crystal  space group  case  functional  remark  result
LaMn2GeC  Cmcm  -  r2SCAN  -  relative change in magnetic moment per unit volumetric strain, (dM/M)/(dV/V) 0.99; K 86.9 GPa
Y4NiCr3O12  P-1, #2  -  r2SCAN+U  -  energy above hull (E_hull) 4 meV per atom; mass per unit volume 5.78 g/cm3
Ti5FeZn4  P4/mmm, #123  -  r2SCAN  -  plasma frequency 2.89 eV; r.m.s. Fermi speed 3.67 ×10⁵ m/s; interconnect figure of merit ρλ 22.5 ×10⁻¹⁶ Ω m²; minimum plasma frequency 1.28 eV; max. plasma freq. 3.43 eV; ρλ product along the best axis 16.4 ×10⁻¹⁶ Ω m²
SrAg2GeSe4  Pmn21, #31  -  r2SCAN+rVV10  -  average QTAIM charge of Ag 0.30 e; average QTAIM charge of Sr 1.57 e; average QTAIM charge of Ge 1.07 e; average QTAIM charge of Se -0.81 e
YbRhIn4  Pmma, #51  -  r2SCAN  -  interband ε2 at 3 eV 15; interband ε2 at 5 eV 6.7
K2B10O14(OH)4·H2O  P-1, #2  -  r2SCAN  -  average QTAIM charge of K 0.91 e; average QTAIM charge of H 0.65 e; average QTAIM charge of B 2.43 e; average QTAIM charge of O -1.58 e
glassy Hf0.59Al0.18Zr0.18Ti0.05Ox  -  -  r2SCAN+rVV10  a learned potential made the glass  ε∞ 4.30; εs 19.8
Bi2O2.625S0.375  P21/c, #14  random solid solution  HSE06  The cell didn't keep the structure that is given, since its atoms moved up to 1.0 Å from their sites, so its values are those of a distorted form  computed Eg^SOC 2.20 eV
Be2(BO3)Br  R-3c, #167  -  r2SCAN shifted to the HSE06 gap  -  refractive index at 589 nm (E ⊥ c) 1.64; n (E ∥ c, λ = 589 nm) 1.71
YScNi2Al  Imm2, #44  -  r2SCAN  -  3p orbital population per Al atom (occupied states) 2.6; centre of gravity of the occupied Al 3p states with respect to the Fermi energy -2.60 eV
ordered Mg0.5Zn0.5Ga3  P4/mmm, #123  -  r2SCAN  -  width of the energy range where the principal components of Re ε differ in sign 0.00 eV; mean ε2 over 800–2500 nm (interband only, no Drude term) 115
ordered MgMnS1.5Te0.5  Cm, #8  collinear up-up-down state  PBE0  -  net spin moment 0.42 μB/atom
half-Heusler YNiBi  F-43m, #216  -  r2SCAN  -  electronic dielectric constant 19.6; lattice contribution to the static dielectric constant 2.86; RI 4.43; Δn 0.000; normal-incidence reflectance below the band gap 0.399; electronic polarizability 13.8 Å³ per formula unit
CsAgMgBr4  P21/m, #11  -  r2SCAN+SOC  -  valence-band spin splitting 0.00 meV; valence-band spin-splitting coefficient α 0.00 eV Å; CB spin splitting 0.00 meV; linear spin-splitting coefficient of the conduction band 0.00 eV Å
Li2MgHgI6  R3  -  r2SCAN+rVV10  -  electron effective mass m* 1.10 m₀
Sr2YAg5S6  C2/m, #12  -  HSE06  -  electronic dielectric constant 6.05; RI 2.46; Δn 0.125; normal-incidence reflectance below the band gap 0.178; electronic polarizability 46.4 Å³ per formula unit
F-43m ZnSe(110) on Pm-3m SrZrO3(100), fit 3  -  -  r2SCAN+rVV10 with HSE06 band edges  -  valence-band offset (film minus the substrate) 1.91 eV; conduction-band offset (film minus the substrate) -0.597 eV
ScAl2B5N8  P3m1, #156  -  r2SCAN+D3(BJ)  -  mass per unit volume 2.568 g/cm3; mean NN distance 1.627 Å; length of lattice vector a 2.706 Å; cell parameter along the c axis 27.02 Å; average distance from the Sc site to its 3 nearest neighbors 1.886 Å
D022 Pd3In  -  -  r2SCAN  -  √⟨u²⟩ per Cartesian component for Pd at 298 K 0.084 Å; √⟨u²⟩ per Cartesian component for In at 298 K 0.082 Å
C2H8Co2O8P2  P21/c, #14  -  r2SCAN+rVV10  -  shear modulus G 18.3 GPa; Young's modulus E 49.3 GPa; lateral contraction ratio ν 0.35; mass per unit volume 2.82 g/cm3; K 47.2 GPa; Ranganathan–Ostoja-Starzewski anisotropy index 6.5
V5CrMn6  Immm, #71  -  r2SCAN  -  C11 202 GPa; C12 40.5 GPa; C13 26.6 GPa; C22 188 GPa; C23 43.2 GPa; C33 198 GPa
La8FeIn2  C2/m  -  r2SCAN  With all its spins parallel, the crystal lies 6.3 meV per spin above this order in r2SCAN, which is far less than in the model. So its spins don't follow the model, and none of these values can be relied on  Néel temperature TN 47 K; mean-field critical temperature 113 K; TCW -41 K; bandwidth of the spin-wave dispersion 78 meV; highest magnon speed 37 km/s; lowest magnon velocity 22 km/s
ordered Mg0.75Zn0.25S0.5Te0.5  C2, #5  -  HSE06  doubtful: it includes the strain energy of another functional's geometry  Mg2STe–Zn2STe mixing energy (I-42d endmembers as reference) 6.175 meV per atom
Pd3Au  I4/mmm  -  r2SCAN  -  isotropically averaged Drude plasma energy 5.170 eV; intraband plasma energy for polarisation parallel to the basal plane 5.367 eV; Drude plasma frequency for light polarized along c 4.752 eV; direction-averaged resistivity scaling figure of merit (ρ0λ) 7.969 10⁻¹⁶ Ω m²; basal-plane resistivity scaling figure of merit (ρ0λ) 7.897 10⁻¹⁶ Ω m²; ρλ along the c-axis 8.117 10⁻¹⁶ Ω m²